Simulation summary

* Ti3MoCo2 (Fmm2, orthorhombic): PBEsol mean atomic volume 13.9 Å3/atom
* Y6In5Sn (Immm, orthorhombic): r2SCAN mean atomic volume 26.6 Å3/atom
* ZrSe (P4/nmm, tetragonal): r2SCAN mean atomic volume 20.9 Å3/atom
* Mn2CoGa (P4mm): HSE06 (remark: doubtful: it relaxed to a cell whose proportions differ from the given one's by over 8%) mean atomic volume 15.2 Å3/atom